MgBeSi2N4 (Pc) by DFT (r2SCAN) → cell volume (16 atoms) 151.4 Å³, volume per atom 9.460 Å³
Y4AsC2Se (P2/m) by PET-MAD-S 1.6 (machine-learned potential) → cell volume (8 atoms) 161.7 Å³
InCuSn8 (C222) by DFT (PBEsol) → cell volume 506.3 Å³, number of formula units Z 2
Hf2ZrSnO8 (Cmmm) by PET-OMat-S (machine-learned potential) → cell volume 307.1 Å³, number of atoms in the cell 24, volume per atom 12.80 Å³
AgCu5 (Pmmm) by HSEsol → cell volume (6 atoms) 74.59 Å³
BAsO3 (P-1) by r²SCAN+rVV10 → cell volume 129.6 Å³, number of formula units Z 2
IrSi (iridium monosilicide) (P4/nmm) by hybrid DFT (HSE06) → cell volume 54.76 Å³, number of formula units Z 2, volume per atom 13.69 Å³
CoMnPtO6 (P-31c) by r²SCAN+U → cell volume 169.7 Å³, number of atoms in the cell 18
TaRu3 (P-6m2) by DFT (r2SCAN) → cell volume 58.76 Å³, number of atoms in the cell 4
Mn2Rh (I4/mmm) by DFT (r2SCAN) → cell volume 84.60 Å³, number of atoms in the cell 6, volume per atom 14.10 Å³
C15 HfZn2 (Fd-3m) by DFT (r2SCAN) → cell volume (24 atoms) 386.9 Å³
MgMnAlS4 (Imma) by DFT (r2SCAN) → cell volume (28 atoms) 535.9 Å³, volume per atom 19.14 Å³
SrAg2Se2 (P-3m1) by DFT (r2SCAN) → cell volume 124.3 Å³, number of formula units Z 1, volume per atom 24.86 Å³
InAl2P2As (I-4m2) by PET-OMAD-S (machine-learned potential) → cell volume (12 atoms) 273.6 Å³
Heusler MnCo2Si (Fm-3m) by DFT (PBEsol) → cell volume (16 atoms) 171.9 Å³
NO2Cl (nitryl chloride) (P21) by optB86b-vdW → cell volume 144.8 Å³, number of atoms in the cell 8
bcc molybdenum by DFT (LDA) → cell volume (2 atoms) 30.00 Å³
Cd5MgSe4Te2 (P3m1) by DFT (r2SCAN) → cell volume (Z = 1) 365.9 Å³
Al3B2NAs4 (R3m) by hybrid DFT (HSE06) → cell volume (hexagonal axes, 30 atoms) 490.8 Å³
ZnO2 (Pa-3) by PBEsol+D3 → cell volume (12 atoms) 114.3 Å³
CaS3 (calcium trisulfide) (Aea2) by DFT (LDA) → cell volume 326.2 Å³, number of atoms in the cell 16, volume per atom 20.39 Å³
Ca4MgTe3S2 (Imm2) by HISS → cell volume 552.6 Å³, number of formula units Z 2
MnBr2 (manganese(II) bromide) (P-3m1) by PBE+U → cell volume (Z = 1) 97.59 Å³
PbHfO3 (lead hafnate) (I4/m) by MACE-MPA-0 (machine-learned potential) → cell volume 706.6 Å³, number of atoms in the cell 40